Calculated properties

Calculations on tetragonal CaSSe2Zn2 in I-4m2 with mBEEF yield a volume of the unit cell of 311.3 Å³ and a number of atoms in the cell of 12.
With r2SCAN+rVV10, we obtain for rhombohedral Au3SiSr2 in R-3m a cell volume V (hexagonal axes) of 388.8 Å³, a number of atoms in the cell of 18 and a volume per atom of 21.60 Å³.
With PBEsol, we obtain for monoclinic AuCuO4Sr2 in C2/m a volume of the unit cell (Z = 2) of 235.9 Å³.
With PET-OMat-S (machine-learned potential), we obtain for Ni6AlTe2 in I4mm a cell volume (18 atoms) of 262.4 Å³.
Calculations on tetragonal ordered Ba0.5Sr0.5O10 in P422 with PBE+D3(BJ) yield a unit-cell volume of 298.8 Å³, a number of atoms in the cell of 22 and a volume per atom of 13.58 Å³.
With LDA, we obtain for orthorhombic Al5GaP6 in C222 a cell volume (Z = 2) of 479.3 Å³.
With r²SCAN, we obtain for tetragonal ordered Ge0.6Si0.4 in I41/amd a conventional cell volume of 432.6 Å³ and a number of atoms in the cell of 20.
Calculations on NiAgCu4 in P-3m1 with SevenNet-l3i5 (machine-learned potential) yield a volume of the unit cell of 77.28 Å³ and a number of atoms in the cell of 6.
With r²SCAN, we obtain for monoclinic BaCoTe3 in P21/m a cell volume of 629.6 Å³, a number of atoms in the cell of 20 and a volume per atom of 31.48 Å³.
Calculations on rhombohedral AlBa8Ga3Ir4 in R3m with HSE12s yield a conventional cell volume (hexagonal axes) of 1798 Å³ and a number of formula units Z of 3.
Calculations on monoclinic AsBaBi in P21/m with mBEEF yield a volume of the conventional unit cell of 205.0 Å³, a number of formula units Z of 2 and a volume per atom of 34.17 Å³.
With r²SCAN, we obtain for tetragonal FeHgNNi2 in P4/mmm a cell volume of 58.36 Å³, a number of formula units Z of 1 and a volume per atom of 11.67 Å³.